Computed values

ordered Hf0.5Ti0.5ZrO (P1) | MACE-MPA-0 (machine-learned potential) | volume of the unit cell (12 atoms): 180.1 Å³
ClLuO3Ti (C2/m) | optB86b-vdW | volume of the unit cell (24 atoms): 346.1 Å³